{"compound": "orthorhombic K2SiP2", "space_group": "#72", "method": "r2SCAN+rVV10 with independent particles and HSE06's gap, at 589 nm", "double refraction at 589 nm (if that is longer than the direct-gap wavelength)": 0.408, "index of refraction at λ = 589 nm (if hν is below the direct bandgap)": 2.52}
{"compound": "α-rhodium(III) oxide", "method": "evGW0 from r2SCAN", "minimum vertical QP gap in eigenvalue-only self-consistent GW with fixed W (evGW0) [eV]": 1.93, "expt.": "Rh2O3 (III, Pbca): band gap 1.2 eV"}